Simulation summary

[DFT (r2SCAN)] tetragonal ScMn3FePt5 in I41md: unit cell volume (Z = 4) = 603.2 Å³
[DFT (PBEsol)] rhombohedral Ca4RhAg3 in R-3m: unit cell volume (hexagonal axes, Z = 3) = 546.1 Å³
[DFT (r2SCAN)] monoclinic NaMoO3F in P21/m: cell volume V = 161.4 Å³, number of formula units Z = 2, volume per atom = 13.45 Å³
[r2SCAN+D4] LuF3 in Pnma: volume of the conventional unit cell = 191.7 Å³, number of formula units Z = 4
[DFT (r2SCAN)] monoclinic Na3LaAl2P4 in P2/m: unit cell volume = 226.4 Å³, number of formula units Z = 1, volume per atom = 22.64 Å³
[DFT (PBEsol)] cubic TaFe2 in Fd-3m: volume of the unit cell (24 atoms) = 301.4 Å³
[DFT (PBEsol)] monoclinic Pb2Sn2SeSTe2 in Pm: unit-cell volume = 231.9 Å³, number of atoms in the cell = 8, volume per atom = 28.98 Å³
[DFT (PBE)] LiSe in P63/mmc: unit-cell volume (8 atoms) = 157.7 Å³
[r2SCAN+rVV10] orthorhombic Ag2CuPS4 in Pmn21: unit cell volume = 312.3 Å³, number of atoms in the cell = 16
[r2SCAN+rVV10] NaBiO2 in C2/c: volume of the unit cell = 241.8 Å³, number of formula units Z = 4
[DFT (PBEsol)] pyrochlore Lu2Pt2O7: conventional cell volume (88 atoms) = 1019 Å³
[DFT (PBE)] SnC5Si2 in Cm: conventional cell volume = 175.1 Å³, number of atoms in the cell = 16, volume per atom = 10.94 Å³
[DFT (PBEsol)] cubic YHg in Fm-3m: volume of the unit cell (Z = 4) = 221.9 Å³
[rev-vdW-DF2] ReSTe in Pm: unit cell volume = 258.1 Å³, number of atoms in the cell = 12
[PET-MAD-S 1.6 (machine-learned potential)] fluorite-type titanium hydride: unit cell volume = 86.67 Å³, number of formula units Z = 4
[DFT (r2SCAN)] hexagonal KMo3S3 in P63/m: cell volume = 300.4 Å³, number of formula units Z = 2, volume per atom = 21.46 Å³
[DFT (PBEsol)] rhombohedral Zr2InC in R-3m: volume of the conventional unit cell (hexagonal axes, 12 atoms) = 214.3 Å³, volume per atom = 17.86 Å³
[DFT (r2SCAN)] orthorhombic gadolinium scandate: unit cell volume (Z = 4) = 250.3 Å³, volume per atom = 12.51 Å³
[RPBE] KLa2TaO6 in P4mm: volume of the conventional unit cell (10 atoms) = 160.5 Å³
[DFT (r2SCAN)] monoclinic Gd5Tc2O12 in C2/m: cell volume V = 514.5 Å³, number of atoms in the cell = 38
[LAK] trigonal calcium nitride chloride (Ca2NCl) in P-3m1: cell volume (4 atoms) = 77.75 Å³
[DFT (LDA)] rhombohedral PbSrNBr in R3m: unit cell volume (hexagonal axes) = 271.8 Å³, number of formula units Z = 3
[DFT (r2SCAN)] tetragonal Co5RhPt2 in I4mm: unit cell volume = 202.2 Å³, number of atoms in the cell = 16
[DFT (PBEsol)] tetragonal Zr2FeRh in P4/mmm: cell volume V = 65.42 Å³, number of atoms in the cell = 4